- MgCe2Ge2 [P4/mbm]: r2SCAN largest spin magnetic moment in an atom-centered sphere 0.97 μB, energy difference E_non-AM − EAM between the most stable non-altermagnetic and altermagnetic orders -42 meV per magnetic atom
- PdRh5Ti3 [P63/mcm]: r2SCAN reflectance at 450 nm 60 %, reflectance at 550 nm 61 %, reflectance at 633 nm 62 %, reflectance at 650 nm 62 %
- Cu2PdCaSi [Imm2]: r2SCAN G 32.0 GPa, modulus of elasticity in tension 86.5 GPa, Poisson's ratio 0.35, mass density 6.02 g/cm^3, inverse volume compressibility 95.1 GPa, Ranganathan–Ostoja-Starzewski anisotropy index 0.95
- P63/mmc InSe(0001) on P-4m2 AlInAs2(100) [zincblende (110)]: r2SCAN+rVV10 ideal work of separation (W_sep) 0.20 J/m², shortest nearest-neighbour distance across the interface 3.44 Å, interfacial dipole shift -0.02 eV
- Ir2RhV3 [P4/mmm]: r2SCAN local magnetic moment on Rh -0.05 μB
- PuCeNa2S4 [P2/m]: r2SCAN E_above_hull 1 meV/atom, cohesive energy 4.66 eV atom⁻¹, mass density 4.76 g/cm^3, ΔHf (incl. SOC) -2.004 eV atom⁻¹
- BiVO4 [C2]: r2SCAN E_above_hull 51 meV/atom, cohesive energy 5.12 eV atom⁻¹, mass density 5.80 g/cm^3, ΔHf (incl. SOC) -1.984 eV atom⁻¹ [measured: BiVO4 (pucherite, Pbcn): density 6.57 g/cm³]
- AlNaSe2 [I4/mcm]: r2SCAN r2SCAN electronic dielectric constant 4.98
- CuSrF6 [R-3m]: r2SCAN reflectance at 450 nm 20 %, reflectance at 550 nm 16 %, reflectance at 633 nm 14 %, reflectance at 650 nm 14 %
- Cu2RhSn [P4/mmm]: r2SCAN Fermi-level DOS projected onto Cu 3d orbitals (per eV per Cu atom) 0.18, Fermi-level DOS projected onto Rh 4d orbitals (per eV per Rh atom) 0.93, Fermi-level DOS projected onto Sn 5s orbitals (per eV per Sn atom) 0.045, Fermi-level DOS projected onto Sn 5p orbitals (per eV per Sn atom) 0.63
- Sn2MgSc [I4/mmm]: r2SCAN spectral position of the reflectivity minimum 740 nm, reflectance R(λ_dip) 58 %
- ZrBa6O8 [Fm-3m], [110]–[001] shear strain: +2.25%: PET-MAD-S 1.6+D3(BJ) (machine-learned potential) E_strained − E_unstrained 1.297 meV/atom, stress in shear 0.903 GPa
- W–Si amorphous alloy (62 at.% W and 38 at.% Si): r2SCAN (remark: a learned potential made the glass) 300 K resistivity by the Kubo-Greenwood (KG) method 195 micro-ohm cm
- C15 Mo2Zr: r2SCAN mass density 8.567 g/cm^3, mean nearest-neighbor separation 2.842 Å, cell length a 7.600 Å, average nearest-neighbor distance at the 6-coordinate Mo site 2.687 Å [measured: density 8605 kg/m³, or 8.605 g/cm³ (C15 Laves, polycrystal, X-ray density), a = 7.587 Å (MgCu2 type (C15))]
- a-AlNO (atomic ratio Al:N:O = 42.9:14.3:42.9), Na(i) center: HSE06 (remark: this method failed its lab check in oxides; a learned potential made the glass; the carrier often lies away from the defect) std. dev. of the +1/0 charge transition level (above VBM, over sites) 0.41 eV
- Rh3Hf2Mg2 [R-3m]: r2SCAN elastic constant C11 214 GPa, elastic constant C12 93.2 GPa, elastic constant C13 73.4 GPa, elastic constant C33 151 GPa, elastic constant C44 40.1 GPa, elastic constant C14 17.2 GPa
- GaNaP [C2/m]: r2SCAN shifted to the HSE06 gap refractive index in the long-wavelength limit 2.96, optical permittivity ε_opt 8.74, refractive index at 589 nm 3.44, birefringence in the long-wavelength limit 0.382, birefringence at a wavelength of 589 nm 0.597, threshold energy for direct absorption of 1 per micrometer 1.42 eV
- Li2MnPtO6 [C2]: HSE06 theoretical Eg 0.89 eV
- NiRuS4 [P21/c]: r2SCAN first-order pressure coefficient of the electronic gap -19.3 meV/GPa, theoretical band gap volume deformation potential 2.51 eV, theoretical volume deformation potential of the minimum direct band gap 2.08 eV, logarithmic derivative of the magnetic moment with respect to volume 0.49, inverse volume compressibility 130 GPa
- Al2SSe2 [Cc], +2% biaxial strain in the (010) plane: LDA average volume per atom 23.5 A^3/atom
- Al3Mg2Ge [R-3m]: r2SCAN imaginary part of the interband dielectric function at 3 eV 13, imaginary part of the interband dielectric function at 5 eV 2.6
- GeO [P212121]: r2SCAN highest linear electro-optical (Pockels) coefficient 1.74 pm/V, maximum electro-optic figure of merit n³r 30.4 pm/V, maximum n³r/ε with ε along the applied field 2.61 pm/V
- Bi2Pt7PdAs2 [I4/mmm]: r2SCAN CIELAB lightness 83, color coordinate a* 0.00, color parameter b* 4, C* 4
- Zn2ZrY [P4/mmm]: MACE-MPA-0 (machine-learned potential) E_form -0.29 eV atom⁻¹
- ScInTe3 [Cmc21]: r2SCAN+rVV10 hole mass along the b-axis 0.39 mₑ, mh* (∥ a) 0.64 mₑ, hole effective mass along the c axis 0.76 mₑ
- ordered Cd0.25Zn0.75Te [P-43m], V(Te) center: r2SCAN+rVV10 with HSE06 band edges zero-phonon line for hole capture in charge state +1 1.10 eV, dFC (hole capture, initial charge state +1) 0.90 eV, average phonon energy for hole capture in charge state +1 9 meV, lower bound on the electron–phonon coupling strength (Huang–Rhys S) for hole capture at defect charge +1 104.0, classical barrier for nonradiative hole capture in charge state +1 0.01 eV
- LiAgZn4Al2O8 [Pc]: the study of doping limits (r2SCAN, against HSE06's band edges) EF − EV at the p-type doping limit 1.36 eV
- Am2TiVO6 [C2/m]: r2SCAN+U Ti–O nearest-neighbor distance 1.96 Å, V–O nearest-neighbor distance 1.99 Å, Am–O nearest-neighbor distance 2.41 Å
- GdCu4Ag [F-43m]: r2SCAN reflectance at 450 nm 53 %, reflectance at 550 nm 54 %, reflectance at 633 nm 60 %, reflectance at 650 nm 60 %
- BaMnN3 [Cmcm]: r2SCAN DOS at the Fermi level 0.18 per eV per atom
- zinc-blende GaP, (Mg(Ga) + V(P)) complex: HSE06 (remark: v_P(-3) can rearrange into a lower defect; v_P can rearrange into a lower defect; a lower state of v_P(-3) may be missing) E_bind (n-type limit, EF = Ec, > 0 is attractive) -0.01 eV
- Bi3O2S3 [I4/mmm], Li(i) center: a hydrogen-like model (on r2SCAN+rVV10's band mass) (remark: a hydrogen-like estimate) EC − ED 0.00 eV, trap depth of the deepest defect level, relative to the nearest band edge 0.00 eV